Formula	Symmetry	Theory	Result
Fr2Na3Br5	C2/m, No. 12	PET-MAD-S 1.6 (machine-learned potential)	unit cell volume (20 atoms) 724.2 Å³
Hf2TiRh3	P4/mmm, No. 123	PBEsol	volume of the conventional unit cell 96.11 Å³; number of atoms in the cell 6; volume per atom 16.02 Å³